Simulation summary

formula, space group, theory, result, expt.
C₈H₁₀K₄O₁₃, "C2, no. 5", r²SCAN, "RI for light linearly polarised in the direction θ = 21° (from z), φ = 0° (from x) 1.508; RI for light linearly polarised in the direction θ = 69° (from z), φ = 180° (from x) 1.548; refractive index for light polarized along the b axis 1.551", -
Lu₇YO₁₂, "I2₁2₁2₁, no. 24", r²SCAN, refractive index na (E ∥ a) 1.965; refractive index for light polarized along the b axis 1.963; n (E ∥ c) 1.965, -
Pb2B2O5, P1, r²SCAN, "RI for light linearly polarised in the direction θ = 71° (from z), φ = −172° (from x) 2.000; RI for light linearly polarised in the direction θ = 62° (from z), φ = 88° (from x) 2.047; RI for light linearly polarised in the direction θ = 35° (from z), φ = −52° (from x) 2.076", -
LuTa₇O₁₉, "P-6c2, no. 188", r²SCAN, n (E ⊥ c) 2.229; n (E ∥ c) 2.288, -
Cu₂MgSiSe₃S, "Cm, no. 8", r²SCAN, "RI for light linearly polarised in the direction θ = 84° (from z), φ = 180° (from x) 2.567; refractive index for light polarized along the b axis 2.600; RI for light linearly polarised in the direction θ = 6° (from z), φ = 0° (from x) 2.703", -
BaTiGe3O9, P-6c2, r²SCAN, n (E ⊥ c) 1.825; n (E ∥ c) 1.897, "BaTiGe3O9 (hexagonal, benitoite-like superstructure): refractive index = 1.838 (single crystal, at 589 nm, in the basal plane, 298 K, quenched), refractive index = 1.886 (single crystal, at 589 nm, along c, 298 K, quenched)"
Sr₂SnSeS₃, "Ama2, no. 40", r²SCAN, refractive index na (E ∥ a) 2.209; refractive index for light polarized along the b axis 2.237; n (E ∥ c) 2.260, -
Y4Al4O11, P1, r²SCAN, "RI for light linearly polarised in the direction θ = 22° (from z), φ = −171° (from x) 2.096; RI for light linearly polarised in the direction θ = 80° (from z), φ = −56° (from x) 2.152; RI for light linearly polarised in the direction θ = 70° (from z), φ = 37° (from x) 2.213", -
Ag₂CdSiTe₂Se₂, "C2, no. 5", r²SCAN, "RI for light linearly polarised in the direction θ = 53° (from z), φ = 180° (from x) 2.813; refractive index for light polarized along the b axis 2.864; RI for light linearly polarised in the direction θ = 37° (from z), φ = 0° (from x) 2.934", -
BaB₅O₇F₃, "Cmc2₁, no. 36", r²SCAN, refractive index na (E ∥ a) 1.567; refractive index for light polarized along the b axis 1.457; n (E ∥ c) 1.546, -